Calculated properties

We ran SG4 on the Pb3SeTe2(010) surface in Pmmn (12.7 Å film) and found that its surface electron affinity (EA) is 3.46 eV.

We ran r2SCAN on the BaZn2Si2O7(001) surface in Cmcm (top layer half a layer of Zn, then 2 O, from the bulk band edges) and found that its surface electron affinity (EA) is 2.37 eV.

When the (100) surface of MgAg2GeS4 in I-4 (11.3 Å film) is calculated with PBEsol, the surface electron affinity (EA) is 4.87 eV.

When the In4AlAs2Sb3(100) surface in Imm2 (8.9 Å film) is calculated with EV93, the surface electron affinity (EA) is 3.42 eV.